First-principles data

| Formula | Space group | System | Method | Result |
|---|---|---|---|---|
| SrBi3Ru4O14 | #5 | - | r²SCAN | energy above the ground-state hull 0.0 meV per atom; atomization energy per atom 4.78 eV per atom; DOS at the Fermi level 0.21 per eV per atom; unrenormalized Sommerfeld coefficient γ0 11.0 mJ/(mol K²); theoretical density 8.01 g cm⁻³; energy of formation including the spin-orbit interaction -1.370 eV per atom |
| Y2MnB6 | Pbam | - | r²SCAN | energy above the ground-state hull 19 meV per atom; atomization energy per atom 6.03 eV per atom; DOS at the Fermi level 0.19 per eV per atom; unrenormalized Sommerfeld coefficient γ0 4.05 mJ/(mol K²); theoretical density 5.23 g cm⁻³ |
| Mg3Ga3Sn | #176 | - | r²SCAN | energy above the ground-state hull 136 meV per atom; atomization energy per atom 2.46 eV per atom; DOS at the Fermi level 0.39 per eV per atom; unrenormalized Sommerfeld coefficient γ0 6.44 mJ/(mol K²); theoretical density 4.73 g cm⁻³; energy of formation including the spin-orbit interaction -0.046 eV per atom |
| VMnIrRh | #47 | +3% biaxial strain in the (001) plane | PBEsol+DMFT | electronic specific-heat coefficient γ 34.720 mJ/(mol K²) |
| Ag2ZnGeSe4 | #82 | - | r²SCAN | S_vib(50 K) 65.6 J/(mol K); S_vib(100 K) 144.8 J/(mol K); S_vib(200 K) 259.2 J/(mol K); S_vib(298 K) 333.6 J/(mol K); S_vib(600 K) 469.6 J/(mol K); S_vib(1000 K) 571.2 J/(mol K) |
| TiNb2B2 | #127 | - | r²SCAN | energy above the ground-state hull 0.0 meV per atom; atomization energy per atom 6.71 eV per atom; DOS at the Fermi level 0.64 per eV per atom; unrenormalized Sommerfeld coefficient γ0 7.55 mJ/(mol K²); theoretical density 6.90 g cm⁻³ |
| Ti2Pt6CuAg3 | Cm | - | PBEsol+DMFT | electronic specific-heat coefficient γ 13.73 mJ/(mol K²) |
| ScCr4C4 | #87 | - | PBEsol+DMFT | electronic specific-heat coefficient γ 20.673 mJ/(mol K²) |
| Ti2W | #139 | - | r²SCAN | frequency of the lowest Γ-point optical mode (negative values denote imaginary frequencies) 164.5 1/cm; average linear thermal expansion coefficient at 300 K 4.975 ×10⁻⁶ K⁻¹; average Grüneisen parameter at 300 K 0.871; Cp at 300 K 74.40 J/(mol K); entropy at 298.15 K 108.00 J/(mol K) |
| AgCuHgSnS4 | #82 | - | r²SCAN | S_vib(50 K) 60.8 J/(mol K); S_vib(100 K) 128.8 J/(mol K); S_vib(200 K) 232.0 J/(mol K); S_vib(298 K) 303.2 J/(mol K); S_vib(600 K) 437.6 J/(mol K); S_vib(1000 K) 538.4 J/(mol K) |
| La4GdSe5 | #166 | - | r2SCAN+rVV10 | energy above the ground-state hull 6 meV per atom; atomization energy per atom 5.70 eV per atom; DOS at the Fermi level 0.58 per eV per atom; unrenormalized Sommerfeld coefficient γ0 13.7 mJ/(mol K²); theoretical density 6.73 g cm⁻³ |
| HfTiNbN3 | #107 | - | PBEsol+DMFT | electronic specific-heat coefficient γ 5.316 mJ/(mol K²) |
| Cu3MnSe4 | #215 | - | r²SCAN | S_vib(50 K) 42.4 J/(mol K); S_vib(100 K) 112.8 J/(mol K); S_vib(200 K) 223.2 J/(mol K); S_vib(298 K) 296.8 J/(mol K); S_vib(600 K) 432.0 J/(mol K); S_vib(1000 K) 533.6 J/(mol K) |
| ordered Hf0.5Zr1.5CTe | #156 | - | r²SCAN | energy above the ground-state hull 32 meV per atom; atomization energy per atom 6.42 eV per atom; DOS at the Fermi level 0.20 per eV per atom; unrenormalized Sommerfeld coefficient γ0 1.88 mJ/(mol K²); theoretical density 8.40 g cm⁻³; energy of formation including the spin-orbit interaction -1.020 eV per atom |
| ScPdAu | #63 | - | r²SCAN | energy above the ground-state hull 85 meV per atom; atomization energy per atom 4.66 eV per atom; DOS at the Fermi level 0.55 per eV per atom; unrenormalized Sommerfeld coefficient γ0 3.87 mJ/(mol K²); theoretical density 10.86 g cm⁻³; energy of formation including the spin-orbit interaction -0.828 eV per atom |
| ScHf4Fe5 | #123 | - | r²SCAN | energy above the ground-state hull 112 meV per atom; atomization energy per atom 5.36 eV per atom; DOS at the Fermi level 0.22 per eV per atom; unrenormalized Sommerfeld coefficient γ0 5.3 mJ/(mol K²); theoretical density 11.37 g cm⁻³; energy of formation including the spin-orbit interaction -0.092 eV per atom |